Computed values

Mo₂SiO₅ [C2/m] was studied in r²SCAN, where its net magnetic moment equals 0.00 μB per formula unit. strontium bismuth oxide (Sr₂BiO₄) [Pbam] was studied in r²SCAN, where its total magnetic moment equals 0.00 μB per formula unit.